BaLu2ZnO5 (Pnma) / r²SCAN / electronic permittivity by r2SCAN: 4.27
ScInN2 (P-4m2), +2.4% uniaxial strain along [001] / r²SCANh / calculated smallest direct gap: 2.932 eV
indium(I) bromide (Cmcm) / r²SCAN+rVV10 / static dielectric constant: 46.2; vs measured: static permittivity = 34.7
BaRh2Zn (R-3m) / PBEsol, harmonic / lowest optical phonon at Γ (negative if imaginary) by PBEsol: 54 cm⁻¹ / highest phonon at Γ without the LO shift by PBEsol: 251 cm⁻¹ / lowest phonon among the waves that double the cell (negative if imaginary) by PBEsol: 31 cm⁻¹ / most imaginary phonon (negative, or 0 if there is none) by PBEsol: 0 cm⁻¹ / top of the phonon spectrum by PBEsol: 252 cm⁻¹ / mean phonon frequency by PBEsol: 121 cm⁻¹